First-principles data

* Fe3CuSi4 in R3: rMS-RPBEl (remark: another spin order may be lower) net moment 1.22 μB/formula unit
* D03 Fe3Ga: r2SCAN-L net moment 6.79 μB/formula unit
* Sc3Zn7Al2 in R-3m: r²SCAN net moment 0.00 μB/formula unit
* AgVW2O8 in C2/c: r²SCAN (remark: another spin order may be lower) net moment 2.00 μB/formula unit
* Sr2IrGaO6 in C2/m: PBEsol (remark: other calculations of this phase find no net moment) net moment 1.59 μB/formula unit
* ZrMn6AlSn5 in P-6m2: PBEsol (remark: other calculations of this phase find no net moment) net moment 12.03 μB/formula unit
* Ta5VRhSb in Pmm2: r²SCAN (remark: another spin order may be lower) net moment 1.60 μB/formula unit
* Mn4Hf4Ge7 in I4/mmm: PBE (remark: another spin order may be lower) net moment 6.46 μB/formula unit
* Gd24ScGa7O48 in Cm: r²SCAN (remark: the magnetic order is undecided) net moment 0.00 μB/formula unit
* AgTe4 in C2: r2SCAN+rVV10 net moment 0.00 μB/formula unit
* NaCrS2 (sodium thiochromite) in P-3m1: HSE03 (remark: other calculations of this phase find no net moment) net moment 3.0 μB/formula unit
* Gd2SnSe5 in Pbam: r2SCAN+rVV10 (remark: the magnetic order is undecided) net moment 0.00 μB/formula unit
* HfVS4 in P-6m2: PBE+D3(BJ) (remark: another spin order may be lower) net moment 0.80 μB/formula unit
* CaMg2Pd in Cmcm: r²SCAN net moment 0.00 μB/formula unit
* GeCr2SiS6 in R3: revPBE (remark: not the ground state) net moment 6.0 μB/formula unit
* KCrO2 (potassium chromite) in C2/m: optB86b-vdW net moment 0.00 μB/formula unit
* Tl2WO4 (thallous tungstate) in P-3m1: HSE06 net moment 0.00 μB/formula unit
* PbCdF6 in R-3: r²SCAN net moment 0.00 μB/formula unit
* LiVO2 in I41/amd: LDA net moment 0.00 μB/formula unit
* CoPdFe6Pt2Ni6 in Cm: PBEsol (remark: another spin order may be lower) net moment 22.60 μB/formula unit
* Mg2Ti4C3O3 in Pmma: r²SCAN net moment 0.00 μB/formula unit
* Co4Ti3Mn in Im-3m: vdW-DF-cx net moment 6.04 μB/formula unit
* Sc3RhO6 in R-3: r²SCAN net moment 0.00 μB/formula unit
* Li2CuAl3 in P63/mmc: r²SCAN net moment 0.00 μB/formula unit